Simulation summary

We ran HSE06 on Cl8 Cu1 Pd1 Sr2 (Fmmm) (remark: not the ground state) and found that its unit-cell volume (Z = 4) is 1228 Å³. When ilmenite NaSbO3 (R-3) is calculated with CHGNet 0.3.0 (machine-learned potential), the unit-cell volume (hexagonal axes) is 407.2 Å³ and the number of formula units Z is 6. When cubic perovskite PbMnO3 is calculated with r2SCAN+U, the unit-cell volume (5 atoms) is 57.15 Å³. When NaMnCrO4 (Pnma) is calculated with r2SCAN+U, the unit-cell volume is 272.2 Å³, the number of atoms in the cell is 28 and the volume per atom is 9.720 Å³. We ran PBEsol on Hf2 Pd1 (I4/mmm) and found that its unit-cell volume (Z = 2) is 113.1 Å³. When In1 Ti3 (Fm-3m) is calculated with r²SCAN (remark: doubtful), the unit-cell volume is 292.9 Å³ and the number of formula units Z is 4. We ran Stillinger-Weber (force field) on Cd1 Hg1 Se4 Zn2 (P3m1) and found that its unit-cell volume is 201.4 Å³ and its number of formula units Z is 1. When Al1 As1 Se3 (C2/m) is calculated with r2SCAN+D4, the unit-cell volume is 573.6 Å³, the number of formula units Z is 4 and the volume per atom is 28.68 Å³.